Crystal, Symmetry, System, Method, Remark, Result
Cu6InSn, P-3m1, 2 + 2 superlattice, PBEsol, -, density of states within about 0.4 eV of the Fermi level 0.294 states/eV per atom
tetragonal Ga2CuTi, #123, -, r2SCAN, -, interband ε2 (3 eV) 13; interband ε2 (5 eV) 14
α-Al4SiC4 (10-10), -, -, band alignment in G0W0 (on r²SCAN's bands), a learned potential puts a cut that couldn't be used 0.64 J/m² lower, surface ionisation energy by G0W0 at the most stable face 5.47 eV; surface electron affinity by G0W0 3.27 eV
monoclinic TiHf2Te4, #12, -, r²SCAN+rVV10, -, elastic constant (C44) 51.6 GPa; elastic constant (C55) 37.6 GPa; elastic constant (C66) 44.0 GPa; elastic constant (C15) -20.7 GPa; elastic constant (C25) 9.5 GPa; elastic constant (C35) 11.8 GPa